Computed values

HSE predicts that Al on Mg's site in Mg2CdSeS2 [Cmc21] has a (+1/0) charge transition level above the VBM of 3.38 eV and a (+1/0) charge transition level below the CBM of 0.06 eV.
HSE gives Gd_Ca in Sc2CaO4 [Cmcm] (remark: further charges may be stable; 4f levels left out) a (+1/0) charge transition level above the VBM of 4.46 eV and a (+1/0) charge transition level below the CBM of 0.03 eV.
PBE0 predicts that a Mg_Ga-Be_Ga pair in beta-Ga2O3 has a (0/-1) charge transition level above the VBM of 1.82 eV and a (-1/-2) charge transition level above the VBM of 2.00 eV.
HSE predicts that W on Ta's site in M-type LuTaO4 [C2/c] has a (+1/0) charge transition level above the VBM of 3.68 eV, a (+1/0) charge transition level below the CBM of 2.03 eV, a (0/-1) charge transition level above the VBM of 4.52 eV and a (0/-1) charge transition level below the CBM of 1.20 eV.
DD-RSH-CAM gives Li_Cd in defect chalcopyrite Al2CdTe4 (remark: further charges may be stable) a (0/-1) charge transition level above the VBM of 0.35 eV and a (0/-1) charge transition level below the CBM of 2.55 eV.
r²SCAN with HSE06 band edges predicts that Al on Te's site in TeO2 [Fdd2] (remark: further charges may be stable) has a (-1/-3) charge transition level above the VBM of 3.43 eV and a (-1/-3) charge transition level below the CBM of 0.97 eV.
HSE predicts that V_W in MoWS4 [P-6m2] has a (0/-1) charge transition level above the VBM of 0.42 eV, a (0/-1) charge transition level below the CBM of 0.94 eV, a (-1/-2) charge transition level above the VBM of 1.09 eV and a (-1/-2) charge transition level below the CBM of 0.28 eV.
r²SCAN with HSE06 band edges predicts that Co_Ta in anosovite-type Ta3N5 (4c site (0, 0.2, 0.25)) (remark: further charges may be stable) has a (+3/+2) charge transition level above the VBM of 0.93 eV, a (+3/+2) charge transition level below the CBM of 1.31 eV, a (-2/-3) charge transition level above the VBM of 1.33 eV and a (-2/-3) charge transition level below the CBM of 0.91 eV.
HSE predicts that Cl_i in Suzuki-type CdNa6Cl8 has a (+1/0) charge transition level above the VBM of 1.82 eV, a (+1/0) charge transition level below the CBM of 3.78 eV, a (0/-1) charge transition level above the VBM of 2.46 eV and a (0/-1) charge transition level below the CBM of 3.14 eV.
r²SCAN with HSE06 band edges gives Ti_Nb in NbTaLi2O6 [R3] a (+3/+2) charge transition level above the VBM of 1.00 eV and a (+3/+2) charge transition level below the CBM of 4.10 eV.
r²SCAN with HSE06 band edges predicts that Si_As in MgZn2As2O8 [P21/c] has a (0/-1) charge transition level above the VBM of 2.08 eV and a (0/-1) charge transition level below the CBM of 2.81 eV.
HSE predicts that Al on Zn's site in Cu2ZnSiSe4 [Pmn21] has a (+1/0) charge transition level above the VBM of 1.73 eV and a (+1/0) charge transition level below the CBM of 0.02 eV.
r²SCAN with HSE06 band edges predicts that V_Hf in HfLiRbS3 [Cmcm] (remark: further charges may be stable) has a (+2/0) charge transition level above the VBM of 0.68 eV, a (+2/0) charge transition level below the CBM of 1.83 eV, a (0/-4) charge transition level above the VBM of 1.41 eV and a (0/-4) charge transition level below the CBM of 1.10 eV.
HSE predicts that Ti_i in m-HfO2 has a (+1/0) charge transition level above the VBM of 4.89 eV, a (+1/0) charge transition level below the CBM of 0.82 eV, a (0/-1) charge transition level above the VBM of 5.07 eV, a (0/-1) charge transition level below the CBM of 0.65 eV, a (-1/-2) charge transition level above the VBM of 5.44 eV and a (-1/-2) charge transition level below the CBM of 0.27 eV.
HSE gives Gd_Sr in Au2SrO4 [I41/a] (remark: further charges may be stable; 4f levels left out) a (+1/0) charge transition level above the VBM of 2.70 eV and a (+1/0) charge transition level below the CBM of 0.55 eV.
HSE gives C_O in Al4CO4 [Cmc21] (site 4a: 0 0.2 0.84) a (+4/+3) charge transition level above the VBM of 0.48 eV, a (+4/+3) charge transition level below the CBM of 4.70 eV, a (+1/0) charge transition level above the VBM of 1.84 eV, a (+1/0) charge transition level below the CBM of 3.35 eV, a (0/-1) charge transition level above the VBM of 2.41 eV and a (0/-1) charge transition level below the CBM of 2.78 eV.